{"formula": "AuTl2Cl4", "sg": "P4/mmm, #123", "xc": "r2SCAN+rVV10 shifted to the HSE06 gap", "calculated onset above band gap [eV]": 0.04, "onset of direct absorption at 10 per μm [eV]": 1.79, "direct absorption at 589 nm [per μm]": 0.18, "efficiency of an ideal solar cell 0.5 μm thick by direct absorption [%]": 10.5}